{"compound": "LiAlS2", "space_group": "R-3m", "method": "r²SCAN", "total spin moment [μB/formula unit]": 0.00}
{"compound": "K2NaSmCl6", "space_group": "Fm-3m", "method": "GGA-PBEsol", "remark": "another spin order may be lower", "total magnetic moment per formula unit [μB]": 5.0}
{"compound": "Mn3Co3Ni", "space_group": "I4mm", "method": "GGA-PBEsol", "remark": "not the ground state; doubtful", "total magnetic moment per formula unit [μB]": 0.15}
{"compound": "KLi2TaS4", "space_group": "Ama2", "method": "r²SCAN+rVV10", "magnetic moment [μB/formula unit]": 0.00}
{"compound": "K2PtTe", "space_group": "P63/mmc", "method": "r²SCAN+rVV10", "total spin moment per formula unit [μB]": 0.00}
{"compound": "NaUCl6", "space_group": "R3", "method": "r²SCAN+rVV10", "remark": "the magnetic order is undecided", "magnetic moment [μB per formula unit]": 1.00}
{"compound": "Na2RuIrO6", "space_group": "P2_1/c", "method": "r²SCAN+rVV10", "total spin moment [μB/formula unit]": 0.13}
{"compound": "SrTeI", "space_group": "P2_1/c", "method": "r²SCAN+rVV10", "total magnetic moment per formula unit [μB]": 0.00}
{"compound": "KTlRuO4", "space_group": "P-1", "method": "r²SCAN+rVV10", "total magnetization per formula unit [Bohr magnetons]": 0.00}
{"compound": "BaCaCdSb2", "space_group": "Cmc21", "method": "r²SCAN+rVV10", "M_tot [μB per formula unit]": 0.00}
{"compound": "rock-salt BaS", "method": "r²SCAN+rVV10", "magnetic moment [μB/formula unit]": 0.00}
{"compound": "Ca2IrSiI", "space_group": "R3m", "method": "r²SCAN", "magnetic moment per formula unit [μB]": 0.00}
{"compound": "CaPb2UO6", "space_group": "P21/c", "method": "r²SCAN+rVV10", "magnetic moment per formula unit [μB]": 0.00}
{"compound": "BeThN2", "space_group": "Pnma", "method": "r²SCANh", "magnetic moment [μB per formula unit]": 0.00}
{"compound": "LaBiSe", "space_group": "I4/mmm", "method": "r²SCAN", "net magnetic moment [μB per formula unit]": 0.00}
{"compound": "BaPd2Si2", "space_group": "P4/mmm", "method": "r²SCAN", "total magnetic moment [μB per formula unit]": 0.00}
{"compound": "Cd2NiO3", "space_group": "P-3m1", "method": "HSE06", "remark": "other calculations of this phase find no net moment", "magnetic moment [μB/formula unit]": 2.00}
{"compound": "Zr15WO9N16", "space_group": "R3", "method": "r²SCAN", "net moment per formula unit [μB]": 0.00}
{"compound": "NaAuF6", "space_group": "R-3", "method": "r²SCAN", "total magnetic moment [μB/formula unit]": 0.00}
{"compound": "Hf2B", "space_group": "P-6m2", "method": "r²SCAN", "magnetic moment [μB per formula unit]": 0.00}
{"compound": "CoCu2", "space_group": "I4/mmm", "method": "GGA-PBEsol", "remark": "another spin order may be lower", "total magnetic moment [μB/formula unit]": 1.62}
{"compound": "TlMgF3", "space_group": "P6_3/mmc", "method": "r²SCAN", "total magnetic moment [μB/formula unit]": 0.00}
{"compound": "LaGaMoO6", "space_group": "P21/m", "method": "r²SCAN", "magnetic moment per formula unit [μB]": 0.00}
{"compound": "Ba2Fe2OS2F2", "space_group": "I4/mmm", "method": "GGA-PBEsol", "remark": "doubtful; other calculations of this phase find no net moment", "magnetic moment [μB per formula unit]": 7.58}
{"compound": "KCuS", "space_group": "P4/nmm", "method": "r²SCAN+rVV10", "magnetic moment per formula unit [μB]": 0.00}
{"compound": "CoFe", "space_group": "P-3m1", "method": "PBEsol+SOC", "total magnetic moment [μB per formula unit]": 4.32}
{"compound": "Co2MnSi", "space_group": "Pm-3m", "method": "GGA-PBE", "magnetic moment [μB per formula unit]": 5.0}
{"compound": "Mg2FeWO6", "space_group": "R3", "method": "GGA-PBE", "magnetic moment per formula unit [μB]": 0.00}
{"compound": "Mn2Co3Al", "space_group": "Cmmm", "method": "GGA-PBEsol", "total spin moment [μB per formula unit]": 8.02}
{"compound": "AgPtFeF6", "space_group": "P-31c", "method": "r²SCAN", "remark": "another spin order may be lower", "magnetic moment [μB per formula unit]": 3.00}
{"compound": "FeAu2", "space_group": "I4/mmm", "method": "r²SCAN", "total magnetic moment per formula unit [μB]": 0.00}
{"compound": "MnCoPtNi", "space_group": "Pmm2", "method": "LDA", "remark": "another spin order may be lower", "net moment [μB/formula unit]": 5.48}